When orthorhombic In4S3 (space group Pnnm, No. 58) (temperature: 300) is calculated with DFT (r2SCAN), the direction-averaged phonon thermal conductivity of the isotopically pure crystal at 300 K from the Boltzmann transport equation with r2SCAN is 0.71 W m⁻¹ K⁻¹, the 4-phonon to total scattering rate ratio for heat-carrying modes (phonon BTE, r2SCAN, 300 K) is 19.4 % and the Λ at κ_cum/κ_L = 0.5 (r2SCAN phonon BTE, 300 K) is 9.1 nm.